DFT results

V2RuSi [Ama2] / PBEsol / logarithmic mean energy of the phonons that couple 27.3 meV / London penetration depth without defects 52 nm / coherence length without defects 1510 nm / product of λ and the phonons' mean square energy 326 meV²
Pd2CuSi4 [R-3m] / PBEsol / logarithmic mean energy of the phonons that couple 11.1 meV / London penetration depth without defects 43 nm / coherence length without defects 100 nm / spread of the superconducting gap over the Fermi surface 49 % / product of λ and the phonons' mean square energy 276 meV²